Computed values

At the r2SCAN and r2SCAN+rVV10 level, Cs3Sb2Br9 (P-3m1) shows a static relative permittivity of 11.
According to DFT-PBEsol, BeSiBiSb (Cc) (remark: doubtful) has a static relative permittivity of 17.